## Ag2Li3F4 (space group R-3m)
r²SCAN, quasi-harmonic to first order, at constant pressure, with the electrons' part, if any results
r2SCAN-calculated heat capacity Cp at 300 K: 208.8 J/(mol K)

## Y2CuInS4 (space group Cmcm)
r²SCAN results
C_V,m at 50 K: 64.0 J/(mol K)
C_V,m at 100 K: 124.8 J/(mol K)
C_V,m at 200 K: 172.8 J/(mol K)
C_V,m at 298 K: 186.4 J/(mol K)
C_V,m at 600 K: 196.0 J/(mol K)
C_V,m at 1000 K: 198.4 J/(mol K)

## KLi2As (space group Pmmn)
r²SCAN results
vibrational entropy at 50 K: 15.2 J/(mol K)
vibrational entropy at 100 K: 42.8 J/(mol K)
vibrational entropy at 200 K: 88.8 J/(mol K)
vibrational entropy at 298 K: 122.4 J/(mol K)
vibrational entropy at 600 K: 187.6 J/(mol K)
vibrational entropy at 1000 K: 237.6 J/(mol K)

## CuAu-ordered Ga0.5Al0.5As (space group P-4m2)
r²SCAN results
C_V,m at 50 K: 11.6 J/(mol K)
C_V,m at 100 K: 26.0 J/(mol K)
C_V,m at 200 K: 40.4 J/(mol K)
C_V,m at 298 K: 45.0 J/(mol K)
C_V,m at 600 K: 48.6 J/(mol K)
C_V,m at 1000 K: 49.4 J/(mol K)

## Zn5Ir2Ca (space group Immm)
r²SCAN results
E_above_hull: 108 meV/atom
E_coh per atom: 3.23 eV per atom
density of states at the Fermi energy: 0.33 per eV per atom
bare electronic specific heat coefficient γ: 6.24 mJ/(mol K²)
mass density: 8.67 g/cm3
formation energy with SOC: -0.255 eV per atom

## PtVTiS6 (space group Cm), -3% equibiaxial strain in (010), other strain components zero
PBEsol+DMFT results
Sommerfeld coefficient γ: 33.210 mJ/(mol K²)

## SnVTi2Se8 (space group P3m1), at the lattice parameters of W2VSnSe8
PBEsol+DMFT results
Sommerfeld coefficient γ: 20.04 mJ/(mol K²)

## Au3Pd6Fe (space group P21/m)
r²SCAN results
E_above_hull: 6 meV/atom
E_coh per atom: 4.08 eV per atom
density of states at the Fermi energy: 0.54 per eV per atom
bare electronic specific heat coefficient γ: 12.8 mJ/(mol K²)
mass density: 13.77 g/cm3
formation energy with SOC: -0.130 eV per atom

## PdMnTeO6 (space group P-31c)
r²SCAN+U results
vibrational entropy at 50 K: 8.1 J/(mol K)
vibrational entropy at 100 K: 34.2 J/(mol K)
vibrational entropy at 200 K: 97.2 J/(mol K)
vibrational entropy at 298 K: 154.8 J/(mol K)
vibrational entropy at 600 K: 286.2 J/(mol K)
vibrational entropy at 1000 K: 395.1 J/(mol K)

## Al4FeLa (001) surface (space group Pmma), slab thickness = 6.9 Å
PBEsol+DMFT results
Sommerfeld coefficient γ: 22.470 mJ/(mol K²)

## KMgSb (space group P4/nmm)
PET-OMAD-S (machine-learned potential) results
entropy at 298.15 K: 119.52 J/(mol K)

## ordered NbAs0.5P0.5 (space group Pc)
r²SCAN results
mean linear thermal expansivity at 300 K: 5.977 ppm/°C
thermodynamic Grüneisen parameter γ_th at 300 K: 1.481
isobaric heat capacity at 300 K: 44.78 J/(mol K)
entropy at 298.15 K: 48.98 J/(mol K)

## Au6NbHf (space group C2/m)
r²SCAN results
E_above_hull: 95 meV/atom
E_coh per atom: 4.41 eV per atom
density of states at the Fermi energy: 0.52 per eV per atom
bare electronic specific heat coefficient γ: 9.92 mJ/(mol K²)
mass density: 17.03 g/cm3
formation energy with SOC: -0.270 eV per atom

## yttrium nickelate (YNiO3) (space group R-3c), at the lattice parameters of LaNiO3
PBEsol+DMFT results
Sommerfeld coefficient γ: 14.675 mJ/(mol K²)

## MgNi2AsO6 (space group P1)
r²SCAN+U results
vibrational entropy at 50 K: 4 J/(mol K)
vibrational entropy at 100 K: 23 J/(mol K)
vibrational entropy at 200 K: 84 J/(mol K)
vibrational entropy at 298 K: 147 J/(mol K)
vibrational entropy at 600 K: 292 J/(mol K)
vibrational entropy at 1000 K: 412 J/(mol K)

## Y(CH3ON)2(HCO2)3 (space group C2)
r²SCAN results
vibrational entropy at 50 K: 35 J/(mol K)
vibrational entropy at 100 K: 118 J/(mol K)
vibrational entropy at 200 K: 262 J/(mol K)
vibrational entropy at 298 K: 372 J/(mol K)
vibrational entropy at 600 K: 622 J/(mol K)
vibrational entropy at 1000 K: 857 J/(mol K)

## Rh2W3Ta (space group Cmmm)
PBEsol+DMFT results
Sommerfeld coefficient γ: 7.956 mJ/(mol K²)

## Ga2Pt3Ba (space group P6/mmm)
r²SCAN results
E_above_hull: 0.0 meV/atom
E_coh per atom: 5.02 eV per atom
density of states at the Fermi energy: 0.27 per eV per atom
bare electronic specific heat coefficient γ: 3.90 mJ/(mol K²)
mass density: 12.47 g/cm3
formation energy with SOC: -0.861 eV per atom

## YSc2Ni (space group Cmcm)
r²SCAN results
E_above_hull: 41 meV/atom
E_coh per atom: 4.42 eV per atom
density of states at the Fermi energy: 1.05 per eV per atom
bare electronic specific heat coefficient γ: 9.92 mJ/(mol K²)
mass density: 4.35 g/cm3

## zinc pyrovanadate (Zn2V2O7) (space group P-1)
a learned potential, harmonic, at constant volume, without any electrons' part, on a structure that the potential relaxed and DFT didn't results
lattice specific heat C_v at 298 K (harmonic phonons, ML potential): 204 J/(mol K)

## AuPd2Sc5 (space group I4/mcm)
r²SCAN results
E_above_hull: 58 meV/atom
E_coh per atom: 4.66 eV per atom
density of states at the Fermi energy: 0.82 per eV per atom
bare electronic specific heat coefficient γ: 15.52 mJ/(mol K²)
mass density: 6.51 g/cm3
formation energy with SOC: -0.699 eV per atom

## IrFeO4 (space group I41md)
r²SCAN+U, harmonic results
ratio of upper to lower edge of the lowest phonon band gap (r2SCAN+U, 1 if no gap): 1.1
r2SCAN+U ZPE: 72.2 meV/atom
vibrational entropy at 298 K (r2SCAN+U): 102.0 J/(mol K)

## La4NiAg3 (space group Pmm2)
r²SCAN results
E_above_hull: 29 meV/atom
E_coh per atom: 3.86 eV per atom
density of states at the Fermi energy: 0.89 per eV per atom
bare electronic specific heat coefficient γ: 16.80 mJ/(mol K²)
mass density: 7.12 g/cm3

## MnSrSi, (100) film, film thickness ~10 Å, plane indexed on the ordered lattice, La replacing the outermost Sr atoms
PBEsol+DMFT results
Sommerfeld coefficient γ: 25.545 mJ/(mol K²)